According to r²SCAN, V4Ga3Al2 (C2/m) has a cohesive energy of 4.07 eV/atom, a states at Fermi level of 0.29 per eV per atom, an unenhanced Sommerfeld coefficient of 6.21 mJ/(mol K²) and a density of 5.95 g/cm³.
According to r²SCAN, Mn5Fe (Cmmm) has a cohesive energy of 3.42 eV/atom, a states at Fermi level of 0.51 per eV per atom and an unenhanced Sommerfeld coefficient of 7.26 mJ/(mol K²).